DFT results

| Crystal | Space group | Functional | Result |
|---|---|---|---|
| Rb$_2$PdF$_6$ | Fm-3m, #225 | r2SCAN | conventional cell volume 622.5 Å³; number of atoms in the cell 36; volume per atom 17.29 Å³ |
| Zr4PdAg | P4/mmm | HSE06 | conventional cell volume (Z = 1) 124.1 Å³ |
| CaTiIrAl | P4222 | PBEsol | unit cell volume (16 atoms) 268.2 Å³ |
| MgPtF$_5$ | P1, #1 | r2SCAN | cell volume V (Z = 2) 213.1 Å³ |
| MgRu$_2$Sb | Fm-3m, #225 | r2SCAN | unit cell volume 244.3 Å³; number of formula units Z 4; volume per atom 15.27 Å³ |
| MgZnO$_2$ | Pmc2$_1$, #26 | LDA | cell volume V (8 atoms) 93.14 Å³ |
| Ti$_5$Pt$_2$B$_8$ | Immm, #71 | r2SCAN | unit cell volume 297.9 Å³; number of formula units Z 2; volume per atom 9.930 Å³ |
| Ti$_4$BN$_3$ | Pm-3m, #221 | PBEsol | volume of the conventional unit cell 77.35 Å³; number of atoms in the cell 8 |